Simulation summary

We ran r2SCAN meta-GGA on trigonal EuO8Rb3V2 in P-3m1, trigonal and found that its calculated minimum direct band gap is 0.78 eV.

We ran HSE06 hybrid DFT on Ca3Lu4O9 in R3 and found that its calculated minimum direct band gap is 5.38 eV, its calculated Eg (with SOC) is 5.34 eV and its calculated direct gap Eg,dir with spin-orbit coupling included is 5.34 eV.